Calculated properties

r2SCAN+rVV10 gives TlNbO2Br2 in Amm2 a pressure coefficient of the mean refractive index of 23.61 10⁻³ per GPa, a max. stress optical coefficient (SOC) of 202 per TPa, a maximum M2 (longitudinal acoustic mode) of 59.55 10⁻¹⁵ s³/kg and a max. Brillouin FOM (n⁷p²/ρv) of 1594.2 10⁻⁹ m² s/kg.